Simulation summary

tetragonal Al4MnCdSe8 (space group P-4, No. 81) by r²SCAN, with faces that a learned potential relaxed and DFT didn't -> formation energy of a 5 nm particle, from slabs that a learned potential relaxed and DFT didn't -0.847 eV per atom
cubic AlMg3NaTe5 (space group P213, No. 198) by r²SCAN+rVV10, with faces that a learned potential relaxed and DFT didn't -> formation energy of a 5 nm particle, from slabs that a learned potential relaxed and DFT didn't -0.813 eV per atom
orthorhombic V3C2 (space group Cmcm, No. 63) by r²SCAN, with faces that a learned potential relaxed and DFT didn't -> formation energy of a 5 nm particle, from slabs that a learned potential relaxed and DFT didn't -0.348 eV per atom
Rb2NaFeF6 (space group Fm-3m) by r²SCAN+U, with faces that a learned potential relaxed and DFT didn't -> formation energy of a 5 nm particle, from slabs that a learned potential relaxed and DFT didn't -2.912 eV per atom